DFT results

YAuSnSeS2 (Cmcm) by r2SCAN+rVV10 → main component V_zz of the EFG tensor at S 11.9 ×10²¹ V/m², asymmetry parameter of the electric field gradient at S 0.20, magnitude of the S quadrupole coupling constant 20.0 MHz, maximum sulfur nuclear quadrupole resonance (NQR) frequency 10.1 MHz
F-43m ZnSe(110) on F-43m GaP(110) by DFT-HSE06 (remark: this method missed its lab check) → conduction-band offset (ZnSe minus GaP) -0.34 eV
CdIrF6 (R-3) by DFT-r2SCAN → net magnetization 0.12 μ_B/atom
SrGa4O7 (C2/c), +1.6% uniaxial strain along [001] by DFT-r2SCAN → min. optical phonon freq. at Γ (imag. as negative) 76.21 1/cm